We ran DD-RSH-CAM on orthorhombic Au1 Rb1 S1 [Cmcm] and found that its calculated E$_{g}$ is 3.7 eV.